Simulation summary

Within PBEsol on HSE06 bands + SOC, cubic BN is found to have an electron mobility at 300 K (mean over directions) of 1145 cm²/(V s), an electron mobility at 300 K (in the strained plane, on average) of 1145 cm²/(V s), an electron mobility at 300 K (normal to the strained plane) of 1145 cm²/(V s), a hole mobility at 300 K (mean over directions) of 344.7 cm²/(V s), a hole mobility at 300 K (in the strained plane, on average) of 344.7 cm²/(V s) and a hole mobility at 300 K (normal to the strained plane) of 344.7 cm²/(V s). When BN (F-43m) is measured, the electron mobility is 200 cm²/(V s) (cubic, 300 K) and the hole mobility is 500 cm²/(V s) (cubic, 5e+18 carriers per cm³, Hall mobility, p-type).

Within PBEsol on HSE06 bands + SOC, antifluorite Mg2Si is found to have an electron mobility at 300 K (mean over directions) of 518.3 cm²/(V s), an electron mobility at 300 K (along the stress) of 518.3 cm²/(V s), an electron mobility at 300 K (across the stress, on average) of 518.3 cm²/(V s), a hole mobility at 300 K (mean over directions) of 156.5 cm²/(V s), a hole mobility at 300 K (along the stress) of 156.5 cm²/(V s) and a hole mobility at 300 K (across the stress, on average) of 156.5 cm²/(V s). In the lab, it shows an electron mobility of 400 cm²/(V s) (298 K) and a hole mobility of 70 cm²/(V s) (antifluorite, 298 K).

GaAlP2 (P-4m2) (-2% biaxial strain in the (001) plane) was studied in PBEsol on HSE06 bands + SOC (remark: doubtful), where its electron mobility at 300 K (mean over directions) equals 248.8 cm²/(V s), its electron mobility at 300 K (in the strained plane, on average) equals 189.7 cm²/(V s) and its electron mobility at 300 K (normal to the strained plane) equals 367.1 cm²/(V s).

Within PBEsol on HSE06 bands + SOC, tetragonal B2GaN2P (I-4m2, tetragonal) (under biaxial strain of +3.6% in the (001) plane) is found to have an electron mobility at 300 K (mean over directions) of 81.07 cm²/(V s), an electron mobility at 300 K (in the strained plane, on average) of 107.8 cm²/(V s), an electron mobility at 300 K (normal to the strained plane) of 27.58 cm²/(V s), a hole mobility at 300 K (mean over directions) of 63.08 cm²/(V s), a hole mobility at 300 K (in the strained plane, on average) of 72.41 cm²/(V s) and a hole mobility at 300 K (normal to the strained plane) of 44.43 cm²/(V s).

antifluorite Li2Se (Fm-3m) was studied in PBEsol on HSE06 bands + SOC, where its electron mobility at 300 K (mean over directions) equals 122.5 cm²/(V s) and its hole mobility at 300 K (mean over directions) equals 29.93 cm²/(V s).

zinc-blende AlAs (F-43m, cubic) (at 6 GPa) was studied in PBEsol on HSE06 bands + SOC, where its electron mobility at 300 K (mean over directions) equals 568.6 cm²/(V s) and its hole mobility at 300 K (mean over directions) equals 203.0 cm²/(V s). Experimentally, AlAs (F-43m) at ambient pressure has an electron mobility of 294 cm²/(V s) (300 K, Hall mobility, relatively pure samples). Experimentally, AlAs (zincblende, F-43m) at ambient pressure has a hole mobility of 200 cm²/(V s) (300 K, intrinsic).

Within PBEsol on HSE06 bands + SOC, zinc-blende InP (under biaxial strain of -2% in the (110) plane) is found to have an electron mobility at 300 K (mean over directions) of 3488 cm²/(V s), an electron mobility at 300 K (in the strained plane, on average) of 3398 cm²/(V s), an electron mobility at 300 K (normal to the strained plane) of 3667 cm²/(V s), a hole mobility at 300 K (mean over directions) of 276.5 cm²/(V s), a hole mobility at 300 K (in the strained plane, on average) of 369.4 cm²/(V s) and a hole mobility at 300 K (normal to the strained plane) of 90.67 cm²/(V s). When unstrained InP (F-43m) is measured, the hole mobility is 150 cm²/(V s) (low-field). When unstrained InP (sphalerite, F-43m) is measured, the electron mobility is 4600 cm²/(V s) (298 K).

T2-Al2C2Mg (P-3m1, trigonal) (under biaxial strain of +1.6% in the (11-20) plane) was studied in PBEsol on HSE06 bands + SOC, where its electron mobility at 300 K (mean over directions) equals 198.4 cm²/(V s), its electron mobility at 300 K (in the strained plane, on average) equals 203.9 cm²/(V s), its electron mobility at 300 K (normal to the strained plane) equals 187.4 cm²/(V s), its hole mobility at 300 K (mean over directions) equals 50.54 cm²/(V s), its hole mobility at 300 K (in the strained plane, on average) equals 64.94 cm²/(V s) and its hole mobility at 300 K (normal to the strained plane) equals 21.73 cm²/(V s).